compound; space group; theory; states at the Fermi level [per eV per atom]
Ta2VSi6; C222; r2SCAN; 0.39
Sc3N2S; P63/mmc; r2SCAN; 0.21
WCoIr2; Amm2; r2SCAN; 0.50
SrAg4Sb2; R-3m; r2SCAN; 0.12
Pd5PtGa2; Pbam; r2SCAN; 0.85
CaNiIr2Al4; R-3m; r2SCAN; 0.36
TaPd3Au4; C2/m; r2SCAN; 0.47
Hf3CSe3; P21/m; r2SCAN; 0.20